Calculated properties

LuAlB$_2$O$_6$ (R-3) | PBEsol | extinction coefficient at 193 nm: 0.186